First-principles data

- Ge3F8 (P21/c), H_{i} defect: r²SCAN+rVV10 with HSE06 band edges trap level E_t − E_v (+/-) 3.20 eV, trap depth E_c − E_t (+/-) 2.67 eV
- Ba3Ag2Sn3 (Cmcm): DFT (r2SCAN) mean atomic volume 34 A^3/atom